Computed values

| crystal | symmetry | case | theory | remark | E_vac − E_VBM [eV] |
|---|---|---|---|---|---|
| CsSbF4(010) slab | Pbam, no. 55 | 2 F termination above half a plane of Sb and 2 F, from the bulk band edges | HSE06 | - | 7.75 |
| NaLiCO3(011) slab | P1, no. 1 | Na termination above O, from the bulk band edges | r2SCAN | - | 5.07 |
| AlPSe3S(001) slab | P1, no. 1 | half a plane of P termination above 2 Se, from the bulk band edges | r2SCAN+rVV10 | - | 6.22 |
| B2PSb(11-20) slab | R3m, no. 160 | t_film = 6.9 Å | HLE16 | - | 6.26 |
| GaAlP2(11-20) slab | R-3m, no. 166 | t_film = 9.6 Å | TASK | - | 5.33 |
| HfZrS4 | C2/m, no. 12 | two-dimensional crystal, 2-layer stack | r2SCAN+rVV10 | - | 6.74 |
| MgB12H9(001) slab | C2/m, no. 12 | - | r2SCAN | - | 5.98 |
| FeMoO4Cl | P4/nmm | sheet, 1 layer | r2SCAN+rVV10 | not the ground state | 8.40 |
| MgCdSi2As4(001) slab | I-4, no. 82 | half a plane of As termination above CdSi, from the bulk band edges | HSE06 | - | 5.70 |
| C6H6CuN5(001) slab | Pmmn, no. 59 | N termination above 2 C, 2 N (out of N2H2), 2 H (out of N2H2), Cu, C2H4 and 2 N, from the bulk band edges | r2SCAN+rVV10 | - | 5.87 |
| Lu6Ge4O17(10-1) slab | P2/c, no. 13 | O termination above Ge and Lu, from the bulk band edges | r2SCAN | - | 7.03 |
| TlCuHfS3(010) slab | Cmcm, no. 63 | Tl termination above 2 S, from the bulk band edges | HSE06 | - | 4.49 |